Calculated properties

## Li₂S₂O₆·2H₂O (space group Pnma, orthorhombic)
r²SCAN+rVV10 results
first-order pressure coefficient of the electronic gap: 48.4 meV/GPa
computed V(dE_g/dV): -1.58 eV
computed dE_g^dir/d ln V: -1.80 eV
K: 32.7 GPa

## TaMoN (space group P4/nmm)
HSE06 + spin-orbit coupling results
relaxation-time-normalized electrical conductivity of the undoped crystal at 300 K: 680 ×10¹⁸ per Ω m s
relaxation-time-normalized electrical conductivity of the undoped crystal at 600 K: 670 ×10¹⁸ per Ω m s
relaxation-time-normalized electrical conductivity of the undoped crystal at 900 K: 660 ×10¹⁸ per Ω m s